1. Ba2Ag2SeSF2 in P4mm: r2SCAN powder d 1.30 pm/V, largest d with pump and harmonic polarised alike 1.54 pm/V, Miller ratio 0.022 pm/V
2. Ga₂GeSe in I-42d: r2SCAN powder d 143 pm/V, largest d with pump and harmonic polarised alike 196 pm/V, Miller ratio 0.099 pm/V
3. Bi₂MgO₆Sn in R3: r2SCAN powder d 8.49 pm/V, largest d with pump and harmonic polarised alike 11.8 pm/V, Miller ratio 0.121 pm/V
4. Ag₂Ga₂Se₃Te in C2: r2SCAN powder d 57.8 pm/V, largest d with pump and harmonic polarised alike 94.7 pm/V, Miller ratio 0.148 pm/V